DFT results

1. Ga4P4Se3S13 (P1): r2SCAN+rVV10 cell volume V 571.9 Å³, number of formula units Z 1
2. Ti2Cr2AlGa11 (Fmm2): MACE-MPA-0 (machine-learned potential) unit-cell volume 982.5 Å³, number of formula units Z 4